monoclinic K4Mo2O6S2·3H2O (0 0 1) in C2/c, No. 15, top layer OH, then K, from the bulk band edges
functional: r2SCAN
surface electron affinity χ: 2.62 eV

LiH2N in C2/c, sheet, 1 layer
functional: LDA
surface electron affinity χ: 1.71 eV